DFT results

Calculations on a (001)-oriented MgCu2SiSe2S2 surface in No. 5 (outermost layer a half layer of Mg, subsurface Se, from the bulk band edges) with hybrid DFT (HSE06) yield an E_vac − E_CBM of 3.18 eV.